Calculated properties

Calculations on VZn5 in Cmmm with DFT-r2SCAN yield a shear modulus of 53.7 GPa, a Young's modulus of 137 GPa, a Poisson ratio of 0.27, a density of 7.45 g/cm³, a hydrostatic bulk modulus of 100 GPa and a universal anisotropy index of 1.4.

With DFT-r2SCAN, we obtain for Zr3FeSi3 in C2/m a largest spin moment within a sphere of 1.88 μB.

Calculations on Cs2Mn3S4 in C222 with r2SCAN+rVV10 yield an electron density of states mass of 1.9 m_e, an effective density of conduction states at 300 K of 6.6e+19 per cm³, a distance to the next conduction band of its spin of 0.15 eV, a distance to the conduction bottom of the other spin of 0.17 eV, a hole mass of 1.9 m_e and a hole density of states mass of 1.7 m_e.

With DFT (LDA), we obtain for CaZrGe2O7 in C2 a mean electron mass of 0.49 m_e.